MACE-MPA-0+D3(BJ) (machine-learned potential) gives La2LuAlO6 (P2_1/c, No. 14) a unit cell volume (20 atoms) of 251.6 Å³ and a volume per atom of 12.58 Å³.

hybrid DFT (HSE06) predicts that TaNbV2C3 (R3m, No. 160) has a unit cell volume (hexagonal axes, Z = 3) of 228.5 Å³.

DFT (PBEsol) gives Zr4AsN2S (P-6m2, No. 187) a unit cell volume of 119.6 Å³ and a number of formula units Z of 1.

DFT (PBEsol) predicts that L12 TiIr3 (Pm-3m, No. 221) has a unit cell volume of 56.38 Å³ and a number of atoms in the cell of 4.

DFT (r2SCAN) gives Na2HgSiS2Se2 (Fmm2) a unit cell volume (Z = 4) of 841.3 Å³ and a volume per atom of 26.29 Å³.

r2SCAN+D4 gives HSF (P2_12_12_1, No. 19) (remark: doubtful: it relaxed to a cell whose proportions differ from the given one's by over 8%) a unit cell volume of 144.4 Å³ and a number of formula units Z of 4.

DFT (r2SCAN) gives MgRu4Ga3 (R-3m, No. 166) a unit cell volume (hexagonal axes) of 331.6 Å³, a number of formula units Z of 3 and a volume per atom of 13.82 Å³.

hybrid DFT (HSE06) predicts that Cs3SbO4 (Imm2, No. 44) has a unit cell volume (Z = 2) of 436.1 Å³.